Formula; Symmetry; Method; Result
Nb6WSi; Pm-3; PBEsol+DMFT; "largest paramagnetic-state d-shell local moment at long times 0.065 μB; largest instantaneous d-shell magnetic moment 1.727 μB; quasiparticle mass enhancement 1.081"
SnIn2Rh2NiLa3; Amm2; r²SCAN; "plasma energy 2.70 eV; root-mean-square Fermi velocity 3.24 ×10⁵ m/s; interconnect figure of merit ρλ 23.7 ×10⁻¹⁶ Ω m²; minimum unscreened plasma frequency 2.20 eV; largest principal value of ωp 3.45 eV; ρλ product along the best axis 14.6 ×10⁻¹⁶ Ω m²"